1. Ruddlesden-Popper Sr2MnO4, at 600 kelvin: r²SCAN+U lattice thermal conductivity within one 100 nm grain (a) 4.5 W/(m K), lattice thermal conductivity within one 100 nm grain (b) 4.5 W/(m K), lattice thermal conductivity within one 100 nm grain (c) 2.6 W/(m K)